- tetragonal Sc₄Co₃Au (space group P4/mmm): r²SCAN bandgap calculated with spin–orbit coupling (SOC) 0.00 eV
- tetragonal Zr₂CoNi₃Si₄ (space group P4̄m2): r²SCAN net spin moment 0.00 μB per atom
- monoclinic Ga₂AlB₃ (space group P2₁/m): r²SCAN formation energy from the elements 0.07 eV/atom
- TaN (100) (Fm3̄m) with a La (0001) (P6₃/mmc) overlayer, fit 2: r²SCAN+rVV10 work of separation 2.38 J/m^2, shortest interatomic distance across the interface 2.45 Å, contact potential difference (CPD) 0.356 eV